Calculated properties

Heusler Ni₂MnGe / DFT (PBE) / cell volume V 195.7 Å³ / number of formula units Z 4 / volume per atom 12.23 Å³
AlZrZn2 (space group Amm2) / DFT (PBEsol) / unit cell volume 132.6 Å³ / number of atoms in the cell 8